Simulation summary

When orthorhombic Co4 Ga9 Zr11 in #65 is calculated with DFT (r2SCAN), the closest Zr–Co contact distance is 2.53 angstrom, the closest Co–Ga contact distance is 2.63 angstrom and the closest Zr–Ga contact distance is 2.84 angstrom.
We ran DFT (r2SCAN) on rhombohedral Ge1 Ir3 Sr2 in #166 and found that its average partial charge on strontium by Bader partitioning is 1.31 e, its average partial charge on iridium by Bader partitioning is -0.89 e and its average partial charge on germanium by Bader partitioning is 0.06 e.
When rhombohedral TiF3 is calculated with HSEsol, the lattice parameter a is 5.520 angstrom and the lattice parameter c is 13.528 angstrom. When TiF3 (R-3c) is measured, a = 5.44, c = 13.61 Å (VF3 type).
We ran r²SCAN+rVV10 with HSE06 band edges on a substitutional Fe impurity at the Zn site (Fe_Zn) in monoclinic Se2 Te1 Zn3 in #9 (site 4a at 0.03 0.41 0.02) and found that its PL FWHM (300 K, electron capture, initial charge +1) is 0.22 eV.